Au3Pt3Te8 [R-3m] by r²SCAN+rVV10 => Im ε_inter at ħω = 3 eV 12, Im ε_inter at ħω = 5 eV 9.2
NiInGa4 [P21/m] by DFT-r2SCAN => Im ε_inter at ħω = 3 eV 18, Im ε_inter at ħω = 5 eV 4.5
NiNb4Ge [P4/mcc] by DFT-r2SCAN => Im ε_inter at ħω = 0.5 eV 72, Im ε_inter at ħω = 0.75 eV 50, Im ε_inter at ħω = 1 eV 48, Im ε_inter at ħω = 1.25 eV 42, Im ε_inter at ħω = 1.5 eV 38, Im ε_inter at ħω = 2 eV 29
V2CTe2 [P-3m1] by r²SCAN+rVV10 => Im ε_inter at ħω = 3 eV 19, Im ε_inter at ħω = 5 eV 7.7
Mn4CoRu3 [P4/mmm] by DFT-r2SCAN => Im ε_inter at ħω = 0.5 eV 91, Im ε_inter at ħω = 0.75 eV 58, Im ε_inter at ħω = 1 eV 47, Im ε_inter at ħω = 1.25 eV 35, Im ε_inter at ħω = 1.5 eV 27, Im ε_inter at ħω = 2 eV 24
ZrHf4N6 [Cmcm] by DFT-r2SCAN => Im ε_inter at ħω = 3 eV 2.6, Im ε_inter at ħω = 5 eV 7.4
SnTi3 [Pmmn] by DFT-r2SCAN => Im ε_inter at ħω = 0.5 eV 64, Im ε_inter at ħω = 0.75 eV 45, Im ε_inter at ħω = 1 eV 35, Im ε_inter at ħω = 1.25 eV 29, Im ε_inter at ħω = 1.5 eV 29, Im ε_inter at ħω = 2 eV 21
SnAuCa2 [Amm2] by DFT-r2SCAN => Im ε_inter at ħω = 0.5 eV 27, Im ε_inter at ħω = 0.75 eV 15, Im ε_inter at ħω = 1 eV 13, Im ε_inter at ħω = 1.25 eV 17, Im ε_inter at ħω = 1.5 eV 17, Im ε_inter at ħω = 2 eV 15
Ru3TbB2 [P6/mmm] by DFT-r2SCAN => Im ε_inter at ħω = 3 eV 15, Im ε_inter at ħω = 5 eV 7.7
Zr4N3 [C2/m] by DFT-r2SCAN => Im ε_inter at ħω = 3 eV 8.3, Im ε_inter at ħω = 5 eV 8.0
Sn2Al2Sr2Ba [Immm] by DFT-r2SCAN => Im ε_inter at ħω = 3 eV 12, Im ε_inter at ħω = 5 eV 5.6
Zn3CuPt2Hf3 [P-62m] by DFT-r2SCAN => Im ε_inter at ħω = 3 eV 13, Im ε_inter at ħω = 5 eV 10
La2HfRh4As3 [P-4m2] by DFT-r2SCAN => Im ε_inter at ħω = 3 eV 16, Im ε_inter at ħω = 5 eV 9.4
PdNiMg2Ge2 [Ibam] by DFT-r2SCAN => Im ε_inter at ħω = 0.5 eV 67, Im ε_inter at ħω = 0.75 eV 36, Im ε_inter at ħω = 1 eV 25, Im ε_inter at ħω = 1.25 eV 16, Im ε_inter at ħω = 1.5 eV 8.3, Im ε_inter at ħω = 2 eV 11
Fe2Mn2V2GeSi [P-4m2] by DFT-r2SCAN => Im ε_inter at ħω = 3 eV 33, Im ε_inter at ħω = 5 eV 11
SnLaSb2 [C2221] by r²SCAN+rVV10 => Im ε_inter at ħω = 0.5 eV 65, Im ε_inter at ħω = 0.75 eV 29, Im ε_inter at ħω = 1 eV 18, Im ε_inter at ħω = 1.25 eV 18, Im ε_inter at ħω = 1.5 eV 22, Im ε_inter at ħω = 2 eV 24
Pd5IrLa6 [Immm] by DFT-r2SCAN => Im ε_inter at ħω = 3 eV 10, Im ε_inter at ħω = 5 eV 11
SnCe2O2 [I4/mmm] by DFT-r2SCAN => Im ε_inter at ħω = 0.5 eV 39, Im ε_inter at ħω = 0.75 eV 44, Im ε_inter at ħω = 1 eV 16, Im ε_inter at ħω = 1.25 eV 15, Im ε_inter at ħω = 1.5 eV 12, Im ε_inter at ħω = 2 eV 9.1
Ru2TiSc [P4/mmm] by DFT-r2SCAN => Im ε_inter at ħω = 3 eV 26, Im ε_inter at ħω = 5 eV 13
NiTa2Si [Amm2] by DFT-r2SCAN => Im ε_inter at ħω = 0.5 eV 63, Im ε_inter at ħω = 0.75 eV 46, Im ε_inter at ħω = 1 eV 31, Im ε_inter at ħω = 1.25 eV 27, Im ε_inter at ħω = 1.5 eV 23, Im ε_inter at ħω = 2 eV 19
CuRh2Sc3 [P4/mmm] by DFT-r2SCAN => Im ε_inter at ħω = 0.5 eV 73, Im ε_inter at ħω = 0.75 eV 28, Im ε_inter at ħω = 1 eV 28, Im ε_inter at ħω = 1.25 eV 23, Im ε_inter at ħω = 1.5 eV 18, Im ε_inter at ħω = 2 eV 8.7
Ti12Zr6O [R-3m] by DFT-r2SCAN => Im ε_inter at ħω = 3 eV 17, Im ε_inter at ħω = 5 eV 7.0
NbZr2 [C2/m] by DFT-r2SCAN => Im ε_inter at ħω = 3 eV 18, Im ε_inter at ħω = 5 eV 9.6
Pt2Gd [Fd-3m] by DFT-r2SCAN => Im ε_inter at ħω = 3 eV 15, Im ε_inter at ħω = 5 eV 6.5
GaPt3B [R32] by DFT-r2SCAN => Im ε_inter at ħω = 0.5 eV 102, Im ε_inter at ħω = 0.75 eV 73, Im ε_inter at ħω = 1 eV 42, Im ε_inter at ħω = 1.25 eV 36, Im ε_inter at ħω = 1.5 eV 30, Im ε_inter at ħω = 2 eV 23
Al3Cu2La3 [Cmcm] by DFT-r2SCAN => Im ε_inter at ħω = 0.5 eV 64, Im ε_inter at ħω = 0.75 eV 47, Im ε_inter at ħω = 1 eV 42, Im ε_inter at ħω = 1.25 eV 35, Im ε_inter at ħω = 1.5 eV 28, Im ε_inter at ħω = 2 eV 23
Ba2Ga4Al [P21/m] by DFT-r2SCAN => Im ε_inter at ħω = 3 eV 14, Im ε_inter at ħω = 5 eV 4.9
SrNi6Cu6 [Immm] by DFT-r2SCAN => Im ε_inter at ħω = 3 eV 12, Im ε_inter at ħω = 5 eV 6.7
NiBaSi3 [I4mm] by DFT-r2SCAN => Im ε_inter at ħω = 0.5 eV 59, Im ε_inter at ħω = 0.75 eV 37, Im ε_inter at ħω = 1 eV 35, Im ε_inter at ħω = 1.25 eV 20, Im ε_inter at ħω = 1.5 eV 14, Im ε_inter at ħω = 2 eV 15
Mo3NaS3 [P63/m] by DFT-r2SCAN => Im ε_inter at ħω = 0.5 eV 0.00, Im ε_inter at ħω = 0.75 eV 0.00, Im ε_inter at ħω = 1 eV 0.01, Im ε_inter at ħω = 1.25 eV 0.06, Im ε_inter at ħω = 1.5 eV 2.5, Im ε_inter at ħω = 2 eV 4.2
Al2PtIrCa [P4/nmm] by DFT-r2SCAN => Im ε_inter at ħω = 3 eV 8.3, Im ε_inter at ħω = 5 eV 5.5
Bi2LaO4Te [P4/mmm] by DFT-r2SCAN => Im ε_inter at ħω = 3 eV 2.9, Im ε_inter at ħω = 5 eV 12